Calculated properties

formula	space group	functional	result
Pd₂TlF₅	Imma	r2SCAN meta-GGA	average Bader charge of Tl 0.93 e; average Bader charge of Pd 1.20 e; average Bader charge of F -0.67 e
SrLa2O4	Fd-3m	r2SCAN meta-GGA	average Bader charge of Sr 1.61 e; average Bader charge of La 2.07 e; average Bader charge of O -1.44 e
CrAsS	P2₁3	r2SCAN meta-GGA	average Bader charge of Cr 1.18 e; average Bader charge of As -0.30 e; average Bader charge of S -0.88 e
Bi₂CaS₄	Pnma	r2SCAN+rVV10	average Bader charge of Ca 1.55 e; average Bader charge of Bi 1.38 e; average Bader charge of S -1.07 e